Computed values

Within r²SCAN, a BaCuS2ScSe(100) slab in Cmcm (outermost layer BaCuS2ScSe, subsurface BaCuS2ScSe, from the bulk band edges) is found to have a valence band maximum below the vacuum level of 3.92 eV.
the Pd-Cu-Sn compound Pd2CuSn in Fm-3m was studied in SevenNet-l3i5 (machine-learned potential), where its atomic volume equals 15.9 Å3/atom.
ClIN2Sr4 in R-3m was studied in r2SCAN+rVV10, where its atomic volume equals 24.6 Å3/atom.
Within Stillinger-Weber (force field), S3Te4Zn7 in Imm2 is found to have a lowest zone-center optical phonon frequency (negative if imaginary) of 44.40 cm⁻¹.